First-principles data

r2SCAN+rVV10 gives cesium thallium cadmium chloride (CsTl2CdCl5) in I4/mcm a maximum phonon wavenumber of 290 cm^-1, a maximum longitudinal phonon frequency at the Gamma point of 290 cm^-1, an average phonon frequency of 101 cm^-1, a Debye characteristic temperature from the first moment of the phonon spectrum of 193 K, a width of the widest forbidden frequency range between phonon bands of 101 cm^-1 and a zero-point vibrational energy of 18.7 meV/atom.

r2SCAN+rVV10 gives silver tin telluride (Ag5Sn2Te7) in C2 a density of states at the Fermi energy including spin-orbit interaction of 0.33 per eV per atom.